First-principles data

Compound  Space group  Method  Result
TaTi2K3O8  P-3m1, No. 164  r2SCAN with spin–orbit coupling  spin splitting ΔE_VB 0.00 meV; linear-in-k valence-band spin-splitting parameter 0.00 eV Å; energy separation of the spin-split conduction bands 0.00 meV; conduction-band spin-splitting constant α 0.00 eV Å
AgAl5Se8  P-42m  r2SCAN with spin–orbit coupling  spin splitting ΔE_VB 0.00 meV; energy separation of the spin-split conduction bands 0.00 meV
ScCuCaTe2Se  Cmcm, No. 63  r2SCAN with spin–orbit coupling  spin splitting ΔE_VB 0.00 meV; linear-in-k valence-band spin-splitting parameter 0.00 eV Å; energy separation of the spin-split conduction bands 0.00 meV; conduction-band spin-splitting constant α 0.00 eV Å
PdCaBa3O6  R-3c, No. 167  r2SCAN with spin–orbit coupling  spin splitting ΔE_VB 0.00 meV; linear-in-k valence-band spin-splitting parameter 0.00 eV Å; energy separation of the spin-split conduction bands 0.00 meV; conduction-band spin-splitting constant α 0.00 eV Å
C15H18ClNO2  P-1, No. 2  r2SCAN with spin–orbit coupling  spin splitting ΔE_VB 0.00 meV; linear-in-k valence-band spin-splitting parameter 0.00 eV Å; energy separation of the spin-split conduction bands 0.00 meV; conduction-band spin-splitting constant α 0.00 eV Å
RbScS2O8  P-3m1, No. 164  r2SCAN with spin–orbit coupling  spin splitting ΔE_VB 0.00 meV; linear-in-k valence-band spin-splitting parameter 0.00 eV Å; energy separation of the spin-split conduction bands 0.00 meV; conduction-band spin-splitting constant α 0.00 eV Å
In3TlBr4  Cmmm, No. 65  r2SCAN with spin–orbit coupling  spin splitting ΔE_VB 0.00 meV; linear-in-k valence-band spin-splitting parameter 0.00 eV Å; energy separation of the spin-split conduction bands 0.00 meV; conduction-band spin-splitting constant α 0.00 eV Å
Cs2BrF  P4/nmm, No. 129  r2SCAN with spin–orbit coupling  spin splitting ΔE_VB 0.00 meV; linear-in-k valence-band spin-splitting parameter 0.00 eV Å; energy separation of the spin-split conduction bands 0.00 meV; conduction-band spin-splitting constant α 0.00 eV Å
Li2N8H24Te2  P-1, No. 2  r2SCAN with spin–orbit coupling  spin splitting ΔE_VB 0.00 meV; linear-in-k valence-band spin-splitting parameter 0.00 eV Å; energy separation of the spin-split conduction bands 0.00 meV; conduction-band spin-splitting constant α 0.00 eV Å
Zn3V2O18P4  Fmm2, No. 42  r2SCAN with spin–orbit coupling  spin splitting ΔE_VB 0.00 meV; energy separation of the spin-split conduction bands 0.00 meV
LuAg3Cl6  R-3  r2SCAN with spin–orbit coupling  spin splitting ΔE_VB 0.00 meV; linear-in-k valence-band spin-splitting parameter 0.00 eV Å; energy separation of the spin-split conduction bands 0.00 meV; conduction-band spin-splitting constant α 0.00 eV Å
C12H9BrN2O  P-1  r2SCAN with spin–orbit coupling  spin splitting ΔE_VB 0.00 meV; linear-in-k valence-band spin-splitting parameter 0.00 eV Å; energy separation of the spin-split conduction bands 0.00 meV; conduction-band spin-splitting constant α 0.00 eV Å
C4H8N3O3P  P21, No. 4  r2SCAN with spin–orbit coupling  spin splitting ΔE_VB 0.00 meV; energy separation of the spin-split conduction bands 0.00 meV
K4InI5  I4/mmm  r2SCAN with spin–orbit coupling  spin splitting ΔE_VB 0.00 meV; linear-in-k valence-band spin-splitting parameter 0.00 eV Å; energy separation of the spin-split conduction bands 0.00 meV; conduction-band spin-splitting constant α 0.00 eV Å
HfRb2I2Cl4  I4/mmm, No. 139  r2SCAN with spin–orbit coupling  spin splitting ΔE_VB 0.00 meV; linear-in-k valence-band spin-splitting parameter 0.00 eV Å; energy separation of the spin-split conduction bands 0.00 meV; conduction-band spin-splitting constant α 0.00 eV Å
ZnAl2S4  I-42m  r2SCAN with spin–orbit coupling  spin splitting ΔE_VB 0.00 meV; energy separation of the spin-split conduction bands 0.00 meV
C3H12N12O2  P-1, No. 2  r2SCAN with spin–orbit coupling  spin splitting ΔE_VB 0.00 meV; linear-in-k valence-band spin-splitting parameter 0.00 eV Å; energy separation of the spin-split conduction bands 0.00 meV; conduction-band spin-splitting constant α 0.00 eV Å
ScAgTl2Cl6  R-3, No. 148  r2SCAN with spin–orbit coupling  spin splitting ΔE_VB 0.00 meV; linear-in-k valence-band spin-splitting parameter 0.00 eV Å; energy separation of the spin-split conduction bands 0.00 meV; conduction-band spin-splitting constant α 0.00 eV Å
finnemanite (Pb5As3O9Cl)  -  r2SCAN with spin–orbit coupling  spin splitting ΔE_VB 0.00 meV; linear-in-k valence-band spin-splitting parameter 0.00 eV Å; energy separation of the spin-split conduction bands 0.00 meV; conduction-band spin-splitting constant α 0.00 eV Å
SrHfO3 (strontium hafnate)  R-3c, No. 167  r2SCAN with spin–orbit coupling  spin splitting ΔE_VB 0.00 meV; linear-in-k valence-band spin-splitting parameter 0.00 eV Å; spin-orbit split-off energy of the conduction band 0.26 eV; energy separation of the spin-split conduction bands 0.00 meV; conduction-band spin-splitting constant α 0.00 eV Å
ZrSiO4 (zirconium silicate)  I41/amd, No. 141  r2SCAN with spin–orbit coupling  spin splitting ΔE_VB 0.00 meV; linear-in-k valence-band spin-splitting parameter 0.00 eV Å; energy separation of the spin-split conduction bands 0.00 meV; conduction-band spin-splitting constant α 0.00 eV Å
C12H14N4  P-1  r2SCAN with spin–orbit coupling  spin splitting ΔE_VB 0.00 meV; linear-in-k valence-band spin-splitting parameter 0.00 eV Å; energy separation of the spin-split conduction bands 0.00 meV; conduction-band spin-splitting constant α 0.00 eV Å
P2SeO7  Pa-3, No. 205  r2SCAN with spin–orbit coupling  spin splitting ΔE_VB 0.00 meV; linear-in-k valence-band spin-splitting parameter 0.00 eV Å; energy separation of the spin-split conduction bands 0.00 meV; conduction-band spin-splitting constant α 0.00 eV Å
LaAlS3  P21/c  r2SCAN with spin–orbit coupling  spin splitting ΔE_VB 0.00 meV; linear-in-k valence-band spin-splitting parameter 0.00 eV Å; energy separation of the spin-split conduction bands 0.00 meV; conduction-band spin-splitting constant α 0.00 eV Å
C19H13Cl2NO2S  P-1, No. 2  r2SCAN with spin–orbit coupling  spin splitting ΔE_VB 0.00 meV; linear-in-k valence-band spin-splitting parameter 0.00 eV Å; energy separation of the spin-split conduction bands 0.00 meV; conduction-band spin-splitting constant α 0.00 eV Å
C16H22N2O5  P1, No. 1  r2SCAN with spin–orbit coupling  spin splitting ΔE_VB 0.00 meV; energy separation of the spin-split conduction bands 0.00 meV
Ga4MgS7  Pmn21, No. 31  r2SCAN with spin–orbit coupling  spin splitting ΔE_VB 10 meV; energy separation of the spin-split conduction bands 0.00 meV
ZrPbBr6  C2/m, No. 12  r2SCAN with spin–orbit coupling  spin splitting ΔE_VB 0.00 meV; linear-in-k valence-band spin-splitting parameter 0.00 eV Å; energy separation of the spin-split conduction bands 0.00 meV; conduction-band spin-splitting constant α 0.00 eV Å
PbTlRbF6  P312, No. 149  r2SCAN with spin–orbit coupling  spin splitting ΔE_VB 10 meV; energy separation of the spin-split conduction bands 86 meV
SrGe2B2O8  Pnma, No. 62  r2SCAN with spin–orbit coupling  spin splitting ΔE_VB 0.00 meV; linear-in-k valence-band spin-splitting parameter 0.00 eV Å; energy separation of the spin-split conduction bands 0.00 meV; conduction-band spin-splitting constant α 0.00 eV Å
Ru(NH3)4(HSO3)2  P21/c  r2SCAN with spin–orbit coupling  spin splitting ΔE_VB 0.00 meV; linear-in-k valence-band spin-splitting parameter 0.00 eV Å; energy separation of the spin-split conduction bands 0.00 meV; conduction-band spin-splitting constant α 0.00 eV Å
Bi2TlK3S6  C2/m, No. 12  r2SCAN with spin–orbit coupling  spin splitting ΔE_VB 0.00 meV; linear-in-k valence-band spin-splitting parameter 0.00 eV Å; energy separation of the spin-split conduction bands 0.00 meV; conduction-band spin-splitting constant α 0.00 eV Å